Al₃Ge (P6₃/mmc, hexagonal)
functional: r²SCAN
mass density: 3.86 g/cm³
energy above the convex hull of competing phases: 168 meV/atom
crystal binding energy relative to isolated atoms: 3.50 eV/atom
N(EF): 0.39 per eV per atom

SrNiSn2Sb (I4mm)
functional: r²SCAN
mass density: 6.75 g/cm³
energy above the convex hull of competing phases: 77 meV/atom
crystal binding energy relative to isolated atoms: 3.58 eV/atom
N(EF): 0.20 per eV per atom

LiN₃Zr₂ (R-3m, rhombohedral)
functional: r²SCAN
mass density: 5.57 g/cm³
energy above the convex hull of competing phases: 44 meV/atom

rhombohedral KNbO3 (R3m)
functional: GGA-PBEsol
mass density: 4.65 g/cm³
lab value: KNbO3 (rhombic, Amm2): density 4.64 g/cm³

BeGaO₆Re (P2₁, monoclinic)
functional: r2SCAN+rVV10
mass density: 5.04 g/cm³
crystal binding energy relative to isolated atoms: 5.61 eV/atom

CdMgS₂ (P2₁3, cubic)
functional: r²SCAN
mass density: 3.79 g/cm³
energy above the convex hull of competing phases: 126 meV/atom
crystal binding energy relative to isolated atoms: 3.29 eV/atom

Rh7B3 (P63mc)
functional: r²SCAN
mass density: 10.78 g/cm³
energy above the convex hull of competing phases: 14 meV/atom
crystal binding energy relative to isolated atoms: 5.93 eV/atom
N(EF): 0.96 per eV per atom
lab value: density 10.823 g/cm³ (X-ray)

Cs₅O₉Ru₂ (C222₁, orthorhombic)
functional: r²SCAN
mass density: 4.20 g/cm³
energy above the convex hull of competing phases: 70 meV/atom
crystal binding energy relative to isolated atoms: 3.98 eV/atom

Fe₂OsSi (F-43m, cubic)
functional: r²SCAN
mass density: 11.27 g/cm³
energy above the convex hull of competing phases: -3 meV/atom
crystal binding energy relative to isolated atoms: 5.73 eV/atom
N(EF): 0.46 per eV per atom

Ni₄OsReTa₄ (P4/mmm, tetragonal)
functional: GGA-PBE
mass density: 15.33 g/cm³
energy above the convex hull of competing phases: 18 meV/atom
crystal binding energy relative to isolated atoms: 7.13 eV/atom
N(EF): 0.56 per eV per atom

monoclinic germanium arsenide (C2/m, monoclinic)
functional: r2SCAN+D4
mass density: 5.07 g/cm³
N(EF): 0.212 per eV per atom
lab value: density 5.37 g/cm³ (SiAs type, directly measured density)

BrCs₃Ge₂Pt₂ (F-43m, cubic)
functional: r2SCAN+rVV10
mass density: 4.15 g/cm³
crystal binding energy relative to isolated atoms: 3.60 eV/atom

AlCuLuZn (F-43m, cubic)
functional: r²SCAN
mass density: 8.44 g/cm³
energy above the convex hull of competing phases: 65 meV/atom
crystal binding energy relative to isolated atoms: 3.70 eV/atom
N(EF): 0.25 per eV per atom

Cl₁₀PSb (P4/n, tetragonal)
functional: r2SCAN+D4
mass density: 2.48 g/cm³
energy above the convex hull of competing phases: 6 meV/atom

As₃Cs₃Li₂Sn (P-62m, hexagonal)
functional: r2SCAN+rVV10
mass density: 4.24 g/cm³
energy above the convex hull of competing phases: 43 meV/atom
crystal binding energy relative to isolated atoms: 2.65 eV/atom

AcAuTl (F-43m, cubic)
functional: r²SCAN
mass density: 11.03 g/cm³
crystal binding energy relative to isolated atoms: 3.64 eV/atom
N(EF): 1.583 per eV per atom

NaP₂PdRb (Cmcm, orthorhombic)
functional: r²SCAN
mass density: 3.84 g/cm³
energy above the convex hull of competing phases: -20 meV/atom
crystal binding energy relative to isolated atoms: 3.16 eV/atom

Cu2BeSiS4 (I-4)
functional: r²SCAN
mass density: 3.67 g/cm³
energy above the convex hull of competing phases: -14 meV/atom
crystal binding energy relative to isolated atoms: 4.25 eV/atom

LuOCl (C2/m)
functional: r2SCAN+rVV10
mass density: 6.67 g/cm³
energy above the convex hull of competing phases: 227 meV/atom
crystal binding energy relative to isolated atoms: 6.10 eV/atom

LiMnPO₄ (lithium manganese phosphate) (Cmcm, orthorhombic)
functional: GGA-PBE
mass density: 3.48 g/cm³
energy above the convex hull of competing phases: 23 meV/atom
crystal binding energy relative to isolated atoms: 5.14 eV/atom
lab value: LiMnPO4 (Pnma): density 3.4 g/cm³ (theoretical (crystallographic) density)

Ba₂CdCu₂S₄ (P-4m2, tetragonal)
functional: r²SCAN
mass density: 5.31 g/cm³
crystal binding energy relative to isolated atoms: 4.04 eV/atom

NaLi(BF4)2 (C2/m)
functional: GGA-PBE
mass density: 2.28 g/cm³
energy above the convex hull of competing phases: 8 meV/atom
crystal binding energy relative to isolated atoms: 4.99 eV/atom

Mn₃O₈Zn₂ (R-3m, rhombohedral)
functional: r2SCAN+U
mass density: 5.20 g/cm³
lab value: Mn3O8Zn2 (ordered spinel): density 5.06 g/cm³ (X-ray density)

LiNi2Si (Fm-3m)
functional: GGA-PBEsol
mass density: 6.148 g/cm³
average nearest-neighbour interatomic distance: 2.373 angstrom
lattice parameter a: 5.481 angstrom
mean distance d_avg of the 8 nearest atoms from the Ni site: 2.373 angstrom